[r2SCAN+rVV10, from the Fermi surface] monoclinic Bi2Rh: mean plasma energy ħω_p = 2.04 eV
[r2SCAN, from the Fermi surface] Sc4ON3 (Cmmm, orthorhombic): mean plasma energy ħω_p = 4.81 eV
[r2SCAN, from the Fermi surface] GaCuYSi (Cmcm, orthorhombic): mean plasma energy ħω_p = 4.40 eV
[r2SCAN, from the Fermi surface] WHoC2 (Pnma, orthorhombic): mean plasma energy ħω_p = 3.30 eV